DFT results

Q: What does r²SCAN give for FO₃SeTm (P2₁/c, monoclinic)?
A: The root-mean-square displacement of thulium atoms along a at 298 K is 0.067 Å, the rms displacement u_rms of Tm along [010] at T = 298 K is 0.075 Å, the rms displacement of Tm along c at 298 K is 0.071 Å, the root-mean-square displacement of selenium atoms along a at 298 K is 0.067 Å, the rms displacement u_rms of Se along [010] at T = 298 K is 0.073 Å and the rms displacement of Se along c at 298 K is 0.080 Å.

Task: estimate the r²SCAN result for AlS₇VY₃ (P6₃, hexagonal).
Answer: average spin moment m_s per V site including the moments it induces 2.82 μ_B

Task: estimate the r²SCAN result for AlC₂Hf (P4/mmm, tetragonal).
Answer: mean density of states in a window of roughly ±0.2 eV centred on E_F 0.581 states/eV per atom and ⟨v_F⟩ 4.599 10⁵ m/s

Q: What does r²SCAN give for HfN₄W₂ (Pnnm, orthorhombic)?
A: The density is 12.65 g/cm3, the formation energy with respect to competing phases is -112 meV per atom, the cohesive energy (E_coh) is 7.02 eV atom⁻¹ and the DOS at the Fermi level is 0.02 per eV per atom.

Task: estimate the r²SCAN+rVV10 shifted to the HSE06 gap result for NpRb₂Sc₂Te₆ (C2/m, monoclinic).
Answer: computed energy difference ΔE (absorption onset minus band gap) 0.19 eV, lowest photon energy with direct absorption coefficient α_dir ≥ 10 μm⁻¹ 1.72 eV, direct absorption coefficient at 589 nm 10 per μm and ideal PCE at 0.5 μm absorber thickness (direct transitions only) 26.1 %

Q: What does r²SCAN give for OTi₂Zr (Cmmm, orthorhombic)?
A: The rigidity modulus is 97 GPa and the elastic modulus is 241 GPa.

Task: estimate the PET-OMat-S (machine-learned potential) result for Cd₄S₂Se₃Sn (R3̄m, rhombohedral).
Answer: heat of formation -0.47 eV atom⁻¹

Task: estimate the PET-OMAD-S (machine-learned potential) result for Ga3Al2N4P (R3m) (-1.2% uniaxial strain along [0001]).
Answer: energy relative to the unstrained structure 1.562 meV per atom and axial stress under uniaxial loading (tensile positive) -3.389 GPa

Q: What does r²SCAN with HSE06 band edges give for a substitutional F impurity at the Se site in Cu₃NbS₂Se₂ (Cmm2, orthorhombic) (in the growth regime where the defect forms most readily)?
A: The formation energy with the Fermi level at midgap is 1.92 eV.

Task: estimate the GGA-PBEsol result for Hf2Pd3P3 (Pnma).
Answer: magnetic moment per atom 0.00 μB/atom

Task: estimate the vdW-DF-cx result for Cu₂TiY (P4/mmm, tetragonal) (in the unit cell of YTiRu₂).
Answer: magnetic moment per atom 0.17 μB/atom

Task: estimate the HSE result for O 1s in Ba₄O₁₂TiZr₃ (I4mm, tetragonal).
Answer: VBM-referenced binding energy (BE) 526.21 eV